DFT results

r2SCAN+rVV10 gives PaAs (space group Fm-3m) a total spin moment of 0.00 μB/formula unit. r2SCAN+rVV10 gives GaAsO3 (space group R-3, no. 148) a net moment per formula unit of 0.00 μB. r2SCAN gives Sc7N (space group R-3m) (remark: the magnetic order is undecided) a magnetic moment per formula unit of 0.00 μB. r2SCAN gives ReRuOs (space group P21/m) a magnetic moment of 0.00 μB per formula unit. r2SCAN+rVV10 predicts that KPtBi (space group I4/mmm, no. 139) has a magnetic moment of 0.00 μB/formula unit. PBE+U predicts that CoTiSbO6 (space group P42nm) has a net moment per formula unit of 0.00 μB. r2SCAN gives Li2SrB13 (space group Cmmm, no. 65) a total spin moment per formula unit of 0.00 μB. r2SCAN+U gives Rb2CeF6 (space group Cmcm, no. 63) a total magnetic moment per formula unit of 0.00 μB. r2SCAN predicts that CdV2Te4 (space group C2/m) (remark: another spin order may be lower) has a total spin moment per formula unit of 4.01 μB. HSE06+D3 gives Ga2S3 (space group I-4m2, no. 119) a total spin moment per formula unit of 0.00 μB. r2SCAN predicts that TbScS3 (space group R32, no. 155) (remark: 4f moments left out) has a magnetic moment of 0.00 μB per formula unit. r2SCAN+rVV10 gives Ra2TeF2 (space group I4/mmm, no. 139) a total magnetic moment of 0.00 μB per formula unit. r2SCAN gives LiTaS3 (space group R3c) a net moment of 0.00 μB/formula unit. v2-sregTM predicts that Ta2CrFe (space group Pm-3m, no. 221) (remark: doubtful) has a magnetic moment of 0.21 μB/formula unit. r2SCAN gives Y2ZrCo (space group Pnma, no. 62) a net magnetic moment of 0.33 μB per formula unit. HSE06 gives Ni3Fe (space group P63/mmc) a total magnetic moment of 5.57 μB per formula unit.